Computed values

Crystal & Symmetry & Theory & Real dielectric function ε1(633 nm) & Imaginary part of the dielectric function at 633 nm \\
\hline
La2Pt4CuSi3 & P-4m2 & r2SCAN & 0.44 & 14 \\
B8 aluminum arsenide & - & r2SCAN & 35 & 22 \\
TiPd6Pt & P4/mmm & r2SCAN & -14 & 34 \\
CaMg9Ag2 & I41/amd & r2SCAN & -19 & 14 \\